Simulation summary

Formula & Symmetry & Theory & Isochoric heat capacity (50 K) [J/(mol K)] & Isochoric heat capacity (100 K) [J/(mol K)] & Isochoric heat capacity (200 K) [J/(mol K)] & Isochoric heat capacity (298 K) [J/(mol K)] & Isochoric heat capacity (600 K) [J/(mol K)] & Isochoric heat capacity (1000 K) [J/(mol K)] & observed \\
\hline
AgCuMgF6 & P-31c & r2SCAN & 38.7 & 92.7 & 162.9 & 191.7 & 215.1 & 221.4 & - \\
tetragonal AuI & No. 138 & r2SCAN+rVV10 & 33.2 & 43.4 & 48.0 & 49.0 & 49.6 & 49.8 & heat capacity 54.8 J/(mol K) (273 K) \\
triclinic ScPS4 & No. 2 & r2SCAN+rVV10 & 25.8 & 64.8 & 108.6 & 126.6 & 142.8 & 147.0 & - \\
orthorhombic VSrO3Cl & No. 62 & r2SCAN & 28.2 & 63.6 & 99.6 & 118.2 & 138.6 & 145.2 & - \\
tetragonal Zn2Ba2SbAsF2 & No. 99 & r2SCAN & 77.6 & 142.4 & 180.8 & 191.2 & 197.6 & 198.4 & - \\
VLuO3 perovskite & - & r2SCAN+U & 14.5 & 36.5 & 74.5 & 95.5 & 116.0 & 121.5 & heat capacity 99.6 J/(mol K) (298 K) \\
cubic Th3Sb4 & No. 220 & r2SCAN+rVV10 & 87.5 & 142.8 & 165.9 & 170.8 & 173.6 & 174.3 & - \\
orthorhombic Dy3S2Cl5 & No. 62 & r2SCAN & 79 & 159 & 218 & 234 & 245 & 248 & - \\
tetragonal InRbS2 & No. 140 & r2SCAN+rVV10 & 36.4 & 64.4 & 86.8 & 93.2 & 98.0 & 99.2 & - \\
orthorhombic CuLaO3 & No. 57 & r2SCAN & 16.0 & 43.0 & 80.0 & 98.5 & 117.0 & 122.0 & - \\
CsPrHgSe3 & Cmcm & r2SCAN+rVV10 & 81.0 & 122.4 & 141.6 & 145.8 & 148.8 & 149.4 & - \\
orthorhombic AuLa & No. 63 & r2SCAN & 33.0 & 44.6 & 48.4 & 49.2 & 49.8 & 49.8 & - \\
Ba2Mg2CuP3 & P63/mmc & r2SCAN & 55.2 & 117.6 & 169.6 & 184.8 & 196.0 & 198.4 & - \\
orthorhombic CaSr2S3 & No. 71 & r2SCAN+rVV10 & 35.4 & 90.6 & 130.2 & 140.4 & 147.0 & 148.8 & - \\
cubic Ag3Ge5P6 & No. 217 & r2SCAN & 97 & 186 & 280 & 314 & 340 & 346 & heat capacity 610.4 J/(mol K) for Ag6Ge10P12 (300 K, smoothed by polynomial fit to measured data, heat flow calorimetry) \\
orthorhombic TaY2LaO7 & No. 63 & r2SCAN & 35 & 97 & 179 & 219 & 257 & 268 & - \\